DFT results

With PET-OMAD-S (machine-learned potential), we obtain for tetragonal Mg-Cd-Zn-Sn compound Mg3Cd3Zn4Sn2 (space group I4/mmm, No. 139) (remark: doubtful: the cell and its end members may not have kept one structure) an energy relative to the composition-weighted average of Mg3Zn2Sn and Cd3Zn2Sn in their P4/mmm forms of -16.33 meV atom⁻¹.